First-principles data

When Zr6GaSn (No. 200) is calculated with r2SCAN meta-GGA, the net magnetization is 0.18 μB/atom. When LuCo(CO3)2 (No. 148) is calculated with r2SCAN+U, the net magnetization is 0.00 μB/atom.